At the DFT-r2SCAN level, monocalcium aluminate (CaAl$_{2}$O$_{4}$) in P2$_{1}$/m shows a lattice thermal conductivity in its best direction at 300 K by the Boltzmann equation in r2SCAN of 21.61 W/(m K).